r2SCAN gives SrMnAl4 [Pmma] an energy above the hull (EAH) of 75 meV atom⁻¹, a cohesive energy of the solid of 3.45 eV/atom, a D(E_F) of 0.37 per eV per atom, a bare linear specific-heat coefficient γ_b of 5.28 mJ/(mol K²) and a mass density of 3.51 g/cm³.
PBEsol+DMFT gives NbRe₄ [I4/mmm] a γ_el of 10.825 mJ/(mol K²). As measured, Nb0.2Re0.8 (alloy, α-Mn type, I-43m) has a Sommerfeld coefficient of 5 mJ/(mol K²).
r2SCAN+rVV10 gives BiSc₂Te [Pbcm] an energy above the hull (EAH) of 0.0 meV atom⁻¹, a cohesive energy of the solid of 4.50 eV/atom, a D(E_F) of 0.49 per eV per atom, a bare linear specific-heat coefficient γ_b of 4.64 mJ/(mol K²), a mass density of 6.71 g/cm³ and an energy of formation including the spin-orbit interaction of -1.112 eV/atom.
PBEsol+DMFT predicts that BaNiP₂Rh [I-4m2] has a γ_el of 10.480 mJ/(mol K²).
r2SCAN predicts that Ga₃N₃Ti₄Y₂ [C2/c] has an energy above the hull (EAH) of 18 meV atom⁻¹, a cohesive energy of the solid of 5.50 eV/atom, a D(E_F) of 0.48 per eV per atom, a bare linear specific-heat coefficient γ_b of 13.6 mJ/(mol K²) and a mass density of 5.93 g/cm³.
r2SCAN gives Mo₃Nb [P4/mmm] an entropy (298.15 K) of 112.60 J/(mol K).
PBEsol+DMFT at 600 K with a fixed double counting gives NSnTi₃ [Cmcm] a proportion of states on the magnetic ions at the poorer edge of the DMFT band gap, defined as 0 if the gap is absent or set by a broad band of 0.00 % and an electronic heat capacity coefficient by DMFT of 9.85 mJ/(mol K²).
r2SCAN predicts that Ge₃La₂PdRh₄ [P-4m2] has an energy above the hull (EAH) of 66 meV atom⁻¹, a cohesive energy of the solid of 5.39 eV/atom, a D(E_F) of 0.45 per eV per atom, a bare linear specific-heat coefficient γ_b of 10.5 mJ/(mol K²) and a mass density of 9.03 g/cm³.
r2SCAN predicts that MgMnNiRh [F-43m] has an energy above the hull (EAH) of 39 meV atom⁻¹, a cohesive energy of the solid of 4.10 eV/atom, a D(E_F) of 0.38 per eV per atom, a bare linear specific-heat coefficient γ_b of 3.56 mJ/(mol K²) and a mass density of 7.34 g/cm³.
r2SCAN gives CN₄O₂Rb [C2/c] a S_vib(50 K) of 28.0 J/(mol K), a S_vib(100 K) of 64.8 J/(mol K), a S_vib(200 K) of 119.2 J/(mol K), a S_vib(298 K) of 160.8 J/(mol K), a S_vib(600 K) of 256.0 J/(mol K) and a S_vib(1000 K) of 344.0 J/(mol K).
r2SCAN gives AuBaZn [P-6m2] an energy above the hull (EAH) of 1 meV atom⁻¹, a cohesive energy of the solid of 2.90 eV/atom, a D(E_F) of 0.66 per eV per atom, a bare linear specific-heat coefficient γ_b of 4.68 mJ/(mol K²), a mass density of 7.92 g/cm³ and an energy of formation including the spin-orbit interaction of -0.595 eV/atom.
PBEsol+DMFT predicts that CoHf₂Sn [P2₁/m] has a γ_el of 9.216 mJ/(mol K²).
r2SCAN predicts that VNi12As3 [P4/mmm] has an energy above the hull (EAH) of 63 meV atom⁻¹, a cohesive energy of the solid of 4.46 eV/atom, a D(E_F) of 0.70 per eV per atom, a bare linear specific-heat coefficient γ_b of 26.4 mJ/(mol K²) and a mass density of 9.10 g/cm³.
r2SCAN gives NaAuSn [Pnma] an energy above the hull (EAH) of 0.0 meV atom⁻¹, a cohesive energy of the solid of 2.97 eV/atom, a D(E_F) of 0.23 per eV per atom, a bare linear specific-heat coefficient γ_b of 1.62 mJ/(mol K²), a mass density of 8.03 g/cm³ and an energy of formation including the spin-orbit interaction of -0.393 eV/atom.
r2SCAN predicts that Ru₃Ta₂V [Pmma] has an energy above the hull (EAH) of 63 meV atom⁻¹, a cohesive energy of the solid of 6.92 eV/atom, a D(E_F) of 0.58 per eV per atom, a bare linear specific-heat coefficient γ_b of 8.16 mJ/(mol K²), a mass density of 13.24 g/cm³ and an energy of formation including the spin-orbit interaction of -0.349 eV/atom.
r2SCAN gives AgGdMg₃Pd₂Y₂ [Amm2] an energy above the hull (EAH) of 3 meV atom⁻¹, a cohesive energy of the solid of 3.70 eV/atom, a D(E_F) of 0.74 per eV per atom, a bare linear specific-heat coefficient γ_b of 15.75 mJ/(mol K²) and a mass density of 6.03 g/cm³.
PBEsol+DMFT predicts that AgBr₂Cl₂Cu [C2] (remark: not the ground state) has a γ_el of 6.228 mJ/(mol K²).
PBEsol+DMFT predicts that Al₄PtRh₃ [Pmmm] (at 1.5 GPa) has a γ_el of 4.816 mJ/(mol K²).
r2SCAN predicts that Bi₄MgO₂₈P₈ [P1] has an energy above the hull (EAH) of 102 meV atom⁻¹, a cohesive energy of the solid of 4.94 eV/atom, a D(E_F) of 0.21 per eV per atom, a bare linear specific-heat coefficient γ_b of 20.1 mJ/(mol K²), a mass density of 4.28 g/cm³ and an energy of formation including the spin-orbit interaction of -2.023 eV/atom.
a learned potential, harmonic, on a structure that the potential relaxed and DFT didn't gives Mn₄O₈Pb [C2/m] an ω_upper/ω_lower of the lowest phonon gap (MLIP, 1 if none) of 1, a vibrational zero-point energy calculated with a machine learning force field of 65.1 meV atom⁻¹ and a vibrational contribution to the entropy at T = 298 K (ML potential) of 246 J/(mol K).
r2SCAN gives SnY₂Zn₃ [Pmm2] an energy above the hull (EAH) of 43 meV atom⁻¹, a cohesive energy of the solid of 3.18 eV/atom, a D(E_F) of 0.62 per eV per atom, a bare linear specific-heat coefficient γ_b of 8.82 mJ/(mol K²), a mass density of 6.39 g/cm³ and an energy of formation including the spin-orbit interaction of -0.532 eV/atom.
r2SCAN+U gives Sr2YFeO5 [Cmc21] a heat capacity at 50 K and constant volume of 32.4 J/(mol K), a heat capacity at 100 K and constant volume of 88.2 J/(mol K), a heat capacity at 200 K and constant volume of 155.7 J/(mol K), a heat capacity at 298 K and constant volume of 186.3 J/(mol K), a heat capacity at 600 K and constant volume of 213.3 J/(mol K) and a heat capacity at 1000 K and constant volume of 220.5 J/(mol K).
r2SCAN predicts that YSc2Ga6 [P6/mmm] has an energy above the hull (EAH) of 45 meV atom⁻¹, a cohesive energy of the solid of 3.87 eV/atom, a D(E_F) of 0.36 per eV per atom, a bare linear specific-heat coefficient γ_b of 7.65 mJ/(mol K²) and a mass density of 5.95 g/cm³.
r2SCAN+rVV10 gives CsSb₃Zn₄ [P4/mmm] an energy above the hull (EAH) of 8 meV atom⁻¹, a cohesive energy of the solid of 2.21 eV/atom, a D(E_F) of 0.13 per eV per atom, a bare linear specific-heat coefficient γ_b of 2.48 mJ/(mol K²), a mass density of 5.79 g/cm³ and an energy of formation including the spin-orbit interaction of -0.229 eV/atom.